Computed values

Crystal; Symmetry; Theory; Calculated electronic band gap [eV]
orthorhombic MgZr₂N₃; Pnma; DFT (r2SCAN); 0.00